AlB2-type VB2 [P6/mmm] by LDA → cell volume (3 atoms) 22.55 Å³
Ba$_{5}$Se$_{3}$STe [Cm] by r2SCAN → unit cell volume (20 atoms) 748.6 Å³
ZrAu$_{2}$ [I4/mmm] by r2SCAN0 → volume of the unit cell 111.1 Å³, number of atoms in the cell 6
NaSrFeRhO$_{6}$ [R3] by r2SCAN+U → cell volume (hexagonal axes) 345.0 Å³, number of formula units Z 3, volume per atom 11.50 Å³